Computed values

crystal & symmetry & theory & remark & formation energy [eV per atom] \\
\hline
orthorhombic lithium copper telluride (Li3CuTe2) & Ibam & r²SCAN & - & -0.86 \\
cubic NaRa4B3N6 & Im-3m & r²SCAN & - & -1.06 \\
Sc2Zn3Ge & Pmm2 & r²SCAN & - & -0.49 \\
CoNi3 & R-3m & MS-PBEl & doubtful: it includes the strain energy of another functional's geometry & -0.01 \\
cubic copper tungsten oxide (Cu3WO6) & Pa-3 & r2SCAN+U & - & -1.35 \\
Cs2IrBr6 & Fm-3m & r2SCAN+rVV10 & - & -1.17 \\
monoclinic Hf3O4H4 & P21/m & r²SCAN & - & -2.23 \\
cubic MgPtCu4 intermetallic & F-43m & r²SCAN & - & -0.21 \\
orthorhombic CeRhGa intermetallic & Pnma & r²SCAN & - & -0.87 \\
cubic CdAl2 intermetallic & Fm-3m & r²SCAN & - & 0.26 \\
orthorhombic calcium zinc oxide (CaZn2O3) & Pmn21 & r²SCAN & - & -2.14 \\
triclinic Al2SeSH2 & P1 & rVV10 & - & -0.57 \\
Ca2Pd3Ga4Ge & P-4m2 & r²SCAN & - & -0.66 \\
tetragonal ordered W0.2Mo0.8Rh & P4/mmm & r²SCAN & - & -0.18 \\
LiIrNiGa & F-43m & GGA-PBEsol & - & -0.35 \\
triclinic In6AsP3Sb2 & P1 & GGA-PBEsol & - & -0.14 \\
tetragonal ZrIn2Zn intermetallic & I4/mmm & PBEsol+SOC & doubtful: it includes the strain energy of another functional's geometry & -0.20 \\
orthorhombic B6O3N4 & Fdd2 & r²SCAN & - & -1.80 \\
rhombohedral ThMg3Rh4 intermetallic & R-3m & r²SCAN & - & -0.67 \\
monoclinic barium magnesium bismuth antimonide (Ba2Mg2Bi2Sb) & C2/m & r2SCAN+rVV10 & - & -0.83 \\
orthorhombic MnIr5 intermetallic & Cmmm & GGA-PBEsol & - & -0.10 \\
orthorhombic zinc tin oxide (ZnSn3O4) & Pmm2 & rVV10 & - & -1.35 \\
monoclinic iron vanadium selenide (FeVSe4) & P21/m & r2SCAN+rVV10 & - & -0.55 \\
tetragonal Ti4VAl3 intermetallic & I4/mmm & HSE & - & -0.37 \\